When PdAg4Au7 in P-3m1 is calculated with DFT-r2SCAN, the cell volume V (Z = 3) is 618.1 Å³ and the volume per atom is 17.17 Å³.

We ran DFT-r2SCAN on Y5Rh2Pd in I4/mcm and found that its cell volume V (Z = 4) is 770.6 Å³.

When Al2AsP in P-4m2 is calculated with PET-OMat-S (machine-learned potential), the cell volume V (4 atoms) is 88.62 Å³ and the volume per atom is 22.16 Å³.

When Co3Si2 in R-3m is calculated with DFT-r2SCAN, the cell volume V (hexagonal axes, Z = 6) is 351.1 Å³.

We ran SevenNet-l3i5 (machine-learned potential) on SrY2Cl8 in P4/mmm and found that its cell volume V is 304.8 Å³ and its number of atoms in the cell is 11.

When MnFe2Pd3 in P4/mmm is calculated with DFT (LDA), the cell volume V is 78.32 Å³, the number of formula units Z is 1 and the volume per atom is 13.05 Å³.

We ran DFT-PBEsol on Ca2MgZnN in P4/mmm and found that its cell volume V is 99.85 Å³ and its number of formula units Z is 1.

We ran MACE-MPA-0 (machine-learned potential) on YCu2Si2 in Fmmm and found that its cell volume V is 319.5 Å³ and its number of atoms in the cell is 20.

We ran SevenNet-0+D3(BJ) (machine-learned potential) on C3H12GaN in R3m and found that its cell volume V (hexagonal axes, 51 atoms) is 467.2 Å³.

We ran DFT-PBEsol on PtSn4 in P4/nbm and found that its cell volume V is 233.8 Å³, its number of atoms in the cell is 10 and its volume per atom is 23.38 Å³.

When B19 WIr in Pmma is calculated with DFT-r2SCAN, the cell volume V is 59.49 Å³ and the number of atoms in the cell is 4.

We ran DFT-PBEsol on Ag5InSbO6 in P312 and found that its cell volume V is 180.9 Å³ and its number of formula units Z is 1.